r²SCAN run on tetragonal In₆TiHfSc₄ (space group #139), +2.25% (001) biaxial strain, out-of-plane dimension fixed finished: lowest zone-center optical phonon frequency (negative if imaginary) = 62.72 cm-1
DFT-LDA run on SbO2IF8 (space group P21/c) finished: lowest zone-center optical phonon frequency (negative if imaginary) = 53.63 cm-1
r²SCAN run on tetragonal ZrHf₃O₈ (space group #115), (100) biaxial strain, ε = -1.5% finished: lowest zone-center optical phonon frequency (negative if imaginary) = -46.07 cm-1
PET-OMat-S (machine-learned potential) run on rhombohedral ZnHg₂CdS₄ (space group #160) finished: lowest zone-center optical phonon frequency (negative if imaginary) = 23.29 cm-1, mean κ_lat (T = 300 K) = 1.553 W/mK, κL (⊥ c, 300 K) = 1.809 W/mK, lattice thermal conductivity in the c direction at room temperature = 1.040 W/mK, mean phonon thermal conductivity κph at room temperature, excluding phonon-isotope scattering = 1.565 W/mK
r²SCAN run on Mg3Zn4O7 (space group R3m) finished: lowest zone-center optical phonon frequency (negative if imaginary) = 47.61 cm-1, mean clamped-ion dielectric constant = 3.614, long-wavelength index of refraction (isotropic average) = 1.901
r²SCAN run on hexagonal Pt₅W (space group #189), uniaxially strained by +2% along [1-100] finished: lowest zone-center optical phonon frequency (negative if imaginary) = 69.21 cm-1
HISS run on tetragonal AlNi₃Ti₂ (space group #123), with the lattice vectors of Ti₂Ru₃Al finished: lowest zone-center optical phonon frequency (negative if imaginary) = 82.88 cm-1
GGA-PBEsol run on orthorhombic CuNb₄ (space group #69) finished: lowest zone-center optical phonon frequency (negative if imaginary) = 70.43 cm-1